First-principles data

formula  symmetry  system  theory  remark  result
Ti2MnFePt2Ga2  P-4m2, #115  -  r²SCAN  -  N(E_F) 0.60 per eV per atom
Fr2YInI6  Fm-3m, #225  -  HSE06  -  theoretical band gap 3.28 eV
Ta14NbW  Cmmm, #65  -  r²SCAN  -  interband ε_2 at 3 eV 16; interband ε_2 at 5 eV 15
Ga3Al2P3S3  Pmm2, #25  V_Ga defect, at (0, 0, 0), Wyckoff 1a  r²SCAN with HSE06 band edges  -  unpaired-spin count for q = +1 0.00; unpaired-spin count for q = -1 0.00; unpaired-spin count for q = -2 1; unpaired-spin count for q = -3 0.00
Co7Ir3  Amm2, #38  -  r²SCAN  -  magnetic moment per atom 1.51 μB/atom
FeNi2CuN  P4/mmm, #123  -  r²SCAN  -  N 2p orbital occupancy per atom 4.3; N 2p-band center vs. E_F (occupied states) -6.94 eV
NbVIr2Ge2  Pm, #6  -  r²SCAN  -  bulk/shear modulus ratio 2.60; longitudinal wave velocity 5.31 km/s; shear sound velocity 2.68 km/s; average sound velocity 3.00 km/s; Debye temp. 347 K; minimum lattice thermal conductivity 0.90 W/mK
film of ZnSnO3(11-20) on Si(110)  -  -  r²SCAN+rVV10 with HSE06 band edges  -  valence band offset ΔE_v (positive if lower in the substrate) -2.65 eV; conduction band offset ΔE_c (positive if lower in the substrate) -0.616 eV
MoP2O8  P21212  -  r²SCAN+rVV10 and r²SCAN  signs depend on the cell's orientation  piezoelectric stress coefficient e14 0.00 C/m2; piezoelectric stress coefficient e25 0.05 C/m2; piezoelectric stress coefficient e36 0.01 C/m2
Al3PAs2  I-4m2, #119  at 3 gigapascals  GFN1-xTB (tight binding)  -  atomic volume 20.7 A^3/atom
La3VO6  Cmc21  (221) surface, ending in 2 O over O and LaVO2, from the bulk band edges  r²SCAN+U  -  VBM depth below vacuum 3.09 eV
HfNb2Pd15Si3  Cmmm, #65  [010] axis strained uniaxially by +0.8%  PBEsol  -  electronic density of states near the Fermi level (within about 0.4 eV) 0.624 states/eV per atom; elastic strain energy 0.567 meV/atom; uniaxial normal stress (compression negative) 1.579 GPa
B2 MnPd  Pm-3m, #221  -  PBEsol+SOC  not the ground state  magnetic moment per atom 2.20 μB/atom
La2OS2  Pnma, #62  300 K  r²SCAN  -  cubic anharmonicity of the forces at classical thermal amplitudes as a percentage of the harmonic term 16; percentage contribution of four-phonon processes to the scattering of heat-carrying phonons 5; percentage of lattice thermal conductivity from wave-like tunnelling 5
Ag2GeSiS4  Pmn21, #31  -  r²SCAN  -  theoretical direct band gap deformation potential ∂E_g,dir/∂ln V 2.67 eV; bulk modulus B 45.7 GPa
Tb2SiO4Se  Pbcm  -  r²SCAN  4f levels left out  energy above hull (E_hull) 0.0 meV/atom; density ρ 7.16 g cm⁻³
laitakarite (Bi4Se3)  R-3m, #166  (0001)-plane biaxial strain: +3%  r²SCAN+D3(BJ)  -  lowest optical phonon frequency at Γ (imaginary shown as negative) 22.63 cm-1
monolayer SnS2 stacked on monolayer phosphorene  -  -  r²SCAN+rVV10 with HSE06 band edges  unreliable, as it has next to no gap  conduction band offset ΔE_c (positive if lower in the bottom layer) -0.934 eV
C12H12N6O8  P21/c  -  r²SCAN+rVV10  -  electron effective mass m_n* (density of states) 4.8 m₀; conduction band effective density of states N_c at room temperature 2.6e+20 cm⁻³; ΔE to next CB 0.00 eV; hole mass 35 m₀; hole density-of-states effective mass 20 m₀; VB effective density of states at room temperature 2.2e+21 cm⁻³
Sr3Ir2H12  P-3m1  -  HSE06  -  theoretical band gap 4.77 eV
aragonite-type strontium carbonate  -  S_O defect, on the 4c site with fractional coordinates (0.1, 0.25, 0.59)  r²SCAN with HSE06 band edges  further charges may be stable  unpaired-spin count for q = +1 1; unpaired-spin count for q = 0 0.00
cubic zirconium trialuminide  -  at 12 gigapascals  vdW-DF3-opt1  -  lowest optical phonon frequency at Γ (imaginary shown as negative) 240.9 cm-1
MgCoNiIn  F-43m, #216  -  r²SCAN  -  magnetic moment per atom 0.33 μB/atom
Mn4Co3Pt  Pmmm  -  r²SCAN  -  CIELAB lightness L* 75; a* value -1; colour coordinate b* -6; C* value in CIELAB color space 6
Ni2In-type calcium fluoride  -  free holes  r²SCAN + spin-orbit coupling  -  maximum PF/τ at room temperature 13 ×10¹⁰ W/(m K² s); maximum PF/τ at 600 K 33 ×10¹⁰ W/(m K² s); maximum PF/τ at 900 K 43 ×10¹⁰ W/(m K² s)
WO3  P21/c  -  r²SCAN  -  α_e 1.74; electron polaron stabilization energy 137 meV; mean LO phonon frequency ω_LO 78 meV
Mo2TcSi  P42/mmc  (221) surface  r²SCAN  -  surface energy σ 2.73 J/m2
Mg4SSe2Te  Pmm2  -  MACE-MPA-0+D3(BJ) (machine-learned potential)  -  lowest optical phonon frequency at Γ (imaginary shown as negative) 46.15 cm-1
ScIn3GaN5  R3m, #160  -  PBEsol  -  lowest optical phonon frequency at Γ (imaginary shown as negative) 50.11 cm-1; lattice thermal conductivity at room temperature, averaged over x, y and z 41.67 W/mK; phonon thermal conductivity κ_ph in the plane normal to c at room temperature 51.50 W/mK; orientation-averaged phonon thermal conductivity at room temperature for isotopically pure material 42.27 W/mK
PbF2(110)/Co3O4(110)  -  -  r²SCAN+rVV10  -  ideal work of separation (W_sep) 1.18 J/m2; closest atomic contact across the interface 1.91 angstrom; interfacial dipole shift -1.39 eV
PbPdO2 (lead palladium oxide)  Imma, #74  -  r²SCAN  -  11 component of the elastic stiffness tensor in Voigt notation 226 GPa; 12 component of the elastic stiffness tensor in Voigt notation 75.9 GPa; 13 component of the elastic stiffness tensor in Voigt notation 72.6 GPa; 22 component of the elastic stiffness tensor in Voigt notation 141 GPa; 23 component of the elastic stiffness tensor in Voigt notation 84.0 GPa; 33 component of the elastic stiffness tensor in Voigt notation 92.4 GPa
TmMg(100)/SrMg2As2(0001)  -  -  r²SCAN+rVV10  this method failed a lab check: work of separation  ideal work of separation (W_sep) 1.60 J/m2